First-principles data

TiSiO4 (C2)
functional: MACE-MPA-0 (machine-learned potential)
conventional cell volume (24 atoms): 442.1 Å³

rhombohedral Mg₃TeO₆ (R3̄)
functional: CHGNet 0.3.0 (machine-learned potential)
conventional cell volume (hexagonal axes): 684.2 Å³
number of atoms in the cell: 60

rhombohedral CdGeN₂ (R3̄m)
functional: PET-MAD-S 1.6 (machine-learned potential)
conventional cell volume (hexagonal axes): 131.1 Å³
number of formula units Z: 3
volume per atom: 10.93 Å³

tetragonal Bi₂Mn₁₂O₂₅ (I4/m)
functional: r2SCAN+U
conventional cell volume (78 atoms): 844.7 Å³
volume per atom: 10.83 Å³

Heusler Ru₂MnGa (Fm3̄m)
functional: rVV10
conventional cell volume (16 atoms): 218.7 Å³

tetragonal CoPt₁₂Pd₃ (P4/mmm)
functional: MACE-MPA-0 (machine-learned potential)
conventional cell volume (Z = 1): 245.3 Å³

monoclinic NaBiO₂ (P2/c)
functional: r2SCAN
conventional cell volume: 249.6 Å³
number of atoms in the cell: 16

trigonal BaMg₇Zn₄O₁₂ (P3m1)
functional: r2SCANh
conventional cell volume: 249.8 Å³
number of atoms in the cell: 24

hexagonal HfPdNiAl (P6₃mc)
functional: HSE12s
conventional cell volume: 124.2 Å³
number of formula units Z: 2

triclinic Ba₉Nb₁₀O₃₀ (P1̄)
functional: r2SCAN
conventional cell volume: 679.6 Å³
number of formula units Z: 1
volume per atom: 13.87 Å³

triclinic Ag₅AuIn₄Sb₄ (P1̄)
functional: r2SCAN
remark: doubtful: the cells may differ in a second way, such as a distortion that only some of them made, so their differences needn't come from the stated change
conventional cell volume: 338.3 Å³
number of formula units Z: 1

trigonal Y₂Se₃ (P3̄m1)
functional: LDA
conventional cell volume (Z = 1): 125.1 Å³